We ran r²SCAN on Zn$_{3}$TiO$_{5}$ (zinc titanium oxide) (Pca2$_{1}$) and found that its unit-cell volume is 402.8 Å³ and its number of atoms in the cell is 36. We ran LDA on intermetallic TaAgZn$_{2}$ (P4mm) and found that its unit-cell volume is 59.41 Å³ and its number of formula units Z is 1. We ran r²SCAN on LaRhH (Cmcm) and found that its unit-cell volume is 199.1 Å³ and its number of atoms in the cell is 12. We ran r²SCAN on AuAg3In2 (Amm2) and found that its unit-cell volume (12 atoms) is 227.4 Å³. We ran r²SCAN on intermetallic Tl$_{3}$AlSn$_{4}$ (Cmmm) and found that its unit-cell volume (Z = 2) is 441.7 Å³. We ran LDA on ZrGe$_{2}$O$_{6}$ (P-31m) and found that its unit-cell volume (9 atoms) is 93.32 Å³. When Sr2PtPd3 (R-3m) is calculated with HSE06, the unit-cell volume (hexagonal axes) is 364.9 Å³ and the number of formula units Z is 3. We ran r²SCAN on Cd$_{2}$Zn$_{3}$SSe$_{4}$ (R3m) and found that its unit-cell volume (hexagonal axes) is 733.0 Å³ and its number of atoms in the cell is 30. We ran LDA on CsK$_{2}$TlCl$_{4}$ (cesium potassium thallium chloride) (P2/m) and found that its unit-cell volume is 247.5 Å³ and its number of atoms in the cell is 8. When PdPt2RhSe4I2F2 (P1) is calculated with rev-vdW-DF2, the unit-cell volume (12 atoms) is 289.7 Å³. When trigonal tellurium is calculated with r²SCAN, the unit-cell volume is 108.4 Å³ and the number of atoms in the cell is 3. When La4AlSiNO8 (P21/c) is calculated with MACE-MPA-0 (machine-learned potential), the unit-cell volume is 948.1 Å³, the number of atoms in the cell is 60 and the volume per atom is 15.80 Å³. When W$_{4}$MoN$_{5}$ (tungsten molybdenum nitride) (P-6m2) is calculated with MACE-MPA-0 (machine-learned potential), the unit-cell volume is 98.62 Å³ and the number of formula units Z is 1. We ran PBE+D3(BJ) on LiAg$_{2}$Sb (lithium silver antimonide) (Fm-3m) and found that its unit-cell volume (Z = 4) is 291.1 Å³ and its volume per atom is 18.19 Å³. When tetragonal AgBe2BTe4 (I-42m, No. 121) is calculated with r²SCAN, the unit-cell volume is 375.4 Å³, the number of formula units Z is 2 and the volume per atom is 23.46 Å³. When TaVN$_{2}$ (tantalum vanadium nitride) (Pmm2) is calculated with PBE+rVV10L, the unit-cell volume is 39.27 Å³, the number of formula units Z is 1 and the volume per atom is 9.817 Å³.